PBEsol gives rhombohedral MgCN2 (R-3m) (+2.4% biaxial strain in the (0001) plane) an effective mass of electrons of 0.95 mₑ. PBE gives scheelite SrWO4 an effective mass of electrons of 2.64 mₑ. r2SCAN gives orthorhombic InGaBN3 (Imm2) an effective mass of electrons of 0.20 mₑ. r2SCAN gives rhombohedral ordered BSe0.5S0.5 (R3m) an effective mass of electrons of 0.46 mₑ. r2SCAN gives B1 PbSe (+2.25% biaxial strain in the (001) plane) an effective mass of electrons of 0.16 mₑ. Measurements on unstrained PbSe (Fm-3m) find an electron mass of 0.07 m_e (300 K). r2SCAN predicts that hexagonal CdS (P6_3/mmc) has an effective mass of electrons of 0.26 mₑ. As measured, CdS (wurtzite, P63mc) has an electron mass of 0.21 m_e (300 K). GFN1-xTB (tight binding) predicts that zinc-blende BP (F-43m) (+2.4% uniaxial strain along [001]) has an effective mass of electrons of 0.53 mₑ. In the lab, unstrained BP (zincblende, F-43m) shows an electron mass of 0.67 m_e (300 K). PBEsol predicts that CaBe2N2 (I4/mcm) has an effective mass of electrons of 0.50 mₑ. LDA gives rhombohedral MgGeS3 (R-3) an effective mass of electrons of 0.45 mₑ. r2SCAN predicts that KO (P-62m) has an effective mass of electrons of 0.81 mₑ. PBEsol gives beta-SiC (at 10 GPa) an effective mass of electrons of 0.28 mₑ. In experiments on SiC (zincblende, F-43m) at ambient pressure, the electron mass is 0.31 m_e. PBEsol+D3(BJ) gives a 2D sheet of hexagonal Hg3AsSe3SI (P6_3mc) (2 layers) an effective mass of electrons of 0.24 mₑ.